At the r2SCAN+rVV10 level, β-INZr shows a unit cell volume (hexagonal axes) of 380.5 Å³, a number of formula units Z of 6 and a volume per atom of 21.14 Å³.
According to r²SCAN, AlMoRu in I4mm has a unit cell volume (6 atoms) of 85.06 Å³ and a volume per atom of 14.18 Å³.
At the PBE level, Cr3Ru3AsP2 in Amm2 shows a unit cell volume (18 atoms) of 247.5 Å³.
According to PBEsol, Co3Nb2Ru7 in Pm has a unit cell volume of 158.3 Å³ and a number of atoms in the cell of 12.
According to PET-OMat-S (machine-learned potential), Al2CNTa4 in P-31m has a unit cell volume (24 atoms) of 344.2 Å³ and a volume per atom of 14.34 Å³.
According to r2SCAN+D3, S4Tl3V in I-43m has a unit cell volume (Z = 2) of 424.5 Å³ and a volume per atom of 26.53 Å³.
At the r2SCAN+D4 level, Bi4Cl4SSe3 in Pm shows a unit cell volume (Z = 1) of 333.9 Å³ and a volume per atom of 27.82 Å³.
According to PET-OMat-S (machine-learned potential), Pb6SSe2Te3 in C2/m has a unit cell volume of 771.1 Å³ and a number of formula units Z of 2.
According to rVV10, TaSn2S4Se2 in C2/m has a unit cell volume of 435.3 Å³ and a number of formula units Z of 2.
According to PET-OMat-S (machine-learned potential), Cr3Ga in Pm-3n has a unit cell volume of 96.68 Å³ and a number of formula units Z of 2.
According to LDA, CHf4N3 in Cmmm has a unit cell volume of 181.4 Å³, a number of formula units Z of 2 and a volume per atom of 11.34 Å³.
According to r2SCAN+rVV10, Ba4CdPb6 in P-6m2 has a unit cell volume of 417.6 Å³ and a number of atoms in the cell of 11.
According to PBEsol, AsBaO6Sb in P312 has a unit cell volume of 131.6 Å³, a number of atoms in the cell of 9 and a volume per atom of 14.63 Å³.
At the PBEsol, at 300 K with vibrations, on the crystal relaxed again in that level, B4Re in P6_3/mmc shows a unit cell volume (10 atoms) of 80.20 Å³ and a volume per atom of 8.020 Å³.
According to r²SCAN, O4SiTi in Cmmm has a unit cell volume (Z = 2) of 109.3 Å³.
At the r2SCAN+rVV10 level, Bi4SiTe7 in P-3m1 shows a unit cell volume of 397.7 Å³ and a number of atoms in the cell of 12.
At the PET-OMat-S (machine-learned potential) level, Ni2PSiY in Fmm2 shows a unit cell volume (Z = 4) of 288.9 Å³.
At the r²SCAN level, PrRu2Si2 in I4/mmm shows a unit cell volume of 175.1 Å³ and a number of atoms in the cell of 10.
According to PBE+U, CsCo2F5 in Imma has a unit cell volume of 546.9 Å³ and a number of formula units Z of 4.
At the r2SCAN+rVV10 level, As2K2LiMn in Ibam shows a unit cell volume (Z = 4) of 592.6 Å³.
According to r²SCAN, UNiPt4 in F-43m has a unit cell volume (Z = 4) of 404.1 Å³.
At the r²SCAN level, InSc in P4/mmm shows a unit cell volume of 44.54 Å³ and a number of atoms in the cell of 2.
At the MACE-MPA-0 (machine-learned potential) level, Er2O7Zr2 in C2/m shows a unit cell volume of 365.4 Å³ and a number of atoms in the cell of 22.
According to r²SCAN, ordered Cd0.25Hg0.25Zn0.5Te in Cm has a unit cell volume of 510.1 Å³ and a number of atoms in the cell of 16.